DFT results

When n-type conduction in MgHfN2 (space group Pnma) is calculated with HSE06 + spin-orbit coupling, the Seebeck coefficient α for a doping density of 1e+18/cm³ at 600 K is -570 uV/K, the Seebeck coefficient α for a doping density of 1e+19/cm³ at 600 K is -373 uV/K, the Seebeck coefficient α for a doping density of 1e+20/cm³ at 600 K is -184 uV/K and the Seebeck coefficient α for a doping density of 1e+21/cm³ at 600 K is -57 uV/K.

When the (101) Ag2BeSnS4 surface (space group I-4) is calculated with r2SCAN, the surface energy is 0.4 J/m^2.

We ran r²SCAN+rVV10 on Sn3IrS8 (space group C2/m) (at 600 K) and found that its median v_g (heat carriers, lowest-κ direction) is 1.1 km s⁻¹ and its median lifetime of phonons carrying heat along the worst-conducting direction is 39 ps.

We ran r2SCAN on BaAu2Ga5 (space group Immm) and found that its N_5d(E_F) of Ba in states/(eV·Ba atom) is 0.27, its N_5d(E_F) of Au in states/(eV·Au atom) is 0.10, its N_4s(E_F) of Ga in states/(eV·Ga atom) is 0.085 and its N_4p(E_F) of Ga in states/(eV·Ga atom) is 0.27.

When NiAuGa2Te4 (space group I-4) is calculated with r²SCAN+rVV10, the ρλ figure of merit along the worst transport axis is 104 ×10⁻¹⁶ Ω m².

We ran MACE-MPA-0 (machine-learned potential) on NiCoSi (space group P4/nmm) and found that its volume is 12 Å³ per atom.

When ZnSn(SO4)2 (space group R-3) is calculated with r2SCAN, the splitting of the top two valence bands is 0.07 eV.

We ran r²SCAN+rVV10 on Ba2NiRh (space group R3m) and found that its N_5d(E_F) of Ba in states/(eV·Ba atom) is 0.26, its N_3d(E_F) of Ni in states/(eV·Ni atom) is 0.23 and its N_4d(E_F) of Rh in states/(eV·Rh atom) is 0.21.

We ran r2SCAN on La3Cu4Ga4 (space group Immm) and found that its G is 24 GPa and its E-modulus is 66 GPa.

We ran DD-RSH-CAM on Si substituting for Ga (SiGa) in CdGa4P4S (space group R3m) (crystallographic site 3a located at 0, 0, 0.4) and found that its transition level ε(0/+1) measured from the VBM is 2.48 eV and its transition level ε(0/+1) measured down from the CBM is 0.02 eV.

We ran HSE06 on the Mg-N pair (MgSi–NO) in alpha-quartz silica (remark: Mg_Si–N_O can rearrange into a lower defect) and found that its total spin moment for q = +2 is 1 μ_B, its total spin moment for q = +1 is 2 μ_B, its total spin moment for q = 0 is 1 μ_B, its total spin moment for q = -1 is 2 μ_B and its total spin moment for q = -2 is 1 μ_B.

We ran r²SCAN+rVV10 on CrTi2S6 (space group C2/m) (at a temperature of 300 K) and found that its median velocity of phonons carrying heat along the best-conducting direction is 2.7 km s⁻¹ and its median τ of heat-carrying phonons along the κ_max direction is 9.8 ps.

When CaMn6P4 (space group P-6m2) is calculated with r2SCAN, the volume magnetization μ_0M is 0.030 T and the spin polarisation at the Fermi level is 22 %.

We ran r2SCAN on Ca2Pd4AgSb3 (space group P-4m2) and found that its bulk modulus K is 89 GPa.

When Ba2LaAg5S6 (space group C2/m) is calculated with r2SCAN, the absolute value of the nuclear quadrupole coupling constant of lanthanum is 17.9 MHz and the highest NQR transition frequency for La is 3.50 MHz.

When RbBa2Mn2F11 (space group I4/mmm) is calculated with HSE06, the max. abs. magnetic moment per Mn atom (within atomic spheres) is 3.29 μ_B.

When Rb4AgCuTiF12 (space group I41md) is calculated with HSE06, the HSE06-calculated average altermagnetic (AM) splitting of opposite-spin bands is 0.094 eV.

We ran HSEsol on Hg3Zn2Te5 (space group F222) and found that its theoretical largest spacing between adjacent energy levels near the Fermi level is 0.689 eV and its theoretical E_gap (HOMO-LUMO) is 0.689 eV.

We ran r2SCAN on ScAgAuIn (space group F-43m) (remark: metallic, and in good metals electrons carry most of the heat) and found that its Pugh's ratio B/G is 3.79, its longitudinal acoustic velocity is 3.79 km s⁻¹, its transverse sound velocity is 1.67 km s⁻¹, its average speed of sound is 1.89 km s⁻¹, its Debye temperature θ_D is 210 K and its κ_L,min is 0.56 W/(m K).

We ran r2SCAN on GdNi2P2 (space group I4/mmm) and found that its bulk modulus K is 152 GPa.

We ran r²SCAN+rVV10 shifted to the HSE06 gap on Tl6Se2S (space group C2/m) and found that its n at 589 nm along the indicatrix axis 4° from the crystallographic c axis is 4.53, its 589 nm index of refraction with vibration direction approximately normal to (100) is 4.83 and its index of refraction along b at a wavelength of 589 nm is 4.91.

We ran PET-MAD-S 1.6 (machine-learned potential) on HfPd2Mg (space group P63/mmc) and found that its wavenumber of the lowest-lying optical phonon at the Brillouin zone centre (negative if imaginary) is 68.88 cm^-1.

When Eu-151 Mossbauer data on Eu2Cu5Al5 (space group Pmmm) is calculated with r2SCAN, the mean IS (vs. EuF3) is -6.5 mm/s.

We ran PBEsol+U on MgNb3O8 (space group Cm) and found that its strongest infrared line wavenumber is 406 cm^-1, its infrared intensity I_IR of the strongest IR-active phonon is 2000 km/mol, its sum of infrared (IR) band intensities is 17249 km/mol and its largest ω_LO among the polar modes is 971 cm^-1.

We ran r²SCAN+rVV10 on Na3Ba3As2P (space group P-62m) and found that its P 3p electron count per atom (filled states) is 4.8 and its centroid of the occupied P 3p PDOS (E_VBM = 0) is -1.28 eV.

When SrPdZn11 (space group C2/m) is calculated with r2SCAN, the unscreened Drude plasma frequency ħω_p is 5.68 eV, the minimum principal-axis bare plasma energy ħω_p,min is 4.84 eV, the lowest plasmon energy is 11.83 eV, the LSPR quality factor −ε′/ε″ (λ = 633 nm) is 0.79, the solar absorptivity of the opaque material is 25 % and the visible light transmission (VLT) through a 10 nm film is 21 %.

When TeO2 (tellurium dioxide) (space group Fdd2) is calculated with r2SCAN, the splitting of the top two valence bands is 0.00 eV.

We ran r2SCAN on SrMg2Zn2Ge2 (space group R-3m) and found that its g(E_F) is 0.20 per eV per atom.

We ran HSE06 + spin-orbit coupling on electrons in Bi6O8S (space group R-3) and found that its peak τ-scaled power factor σS²/τ at 300 K is 9.1 ×10¹⁰ W/(m K² s), its peak τ-scaled power factor σS²/τ at 600 K is 22 ×10¹⁰ W/(m K² s) and its peak τ-scaled power factor σS²/τ at 900 K is 30 ×10¹⁰ W/(m K² s).

When CaMoSbO6 (space group C2/c) is calculated with r²SCAN+U, the mean Bader charge on calcium atoms is 1.68 e, the mean Bader charge on molybdenum atoms is 2.68 e, the mean Bader charge on antimony atoms is 3.04 e and the mean Bader charge on oxygen atoms is -1.23 e.

We ran r²SCAN+rVV10 on TaNbO5 (space group Pmc21) and found that its calculated density is 6.85 g/cc, its formation energy ΔE_cp relative to the most competing phases is 33 meV/atom and its E_coh per atom is 7.16 eV per atom.

We ran B3PW91 on Sr2AlBiO6 (space group I4/m) and found that its theoretical min. direct gap is 2.683 eV.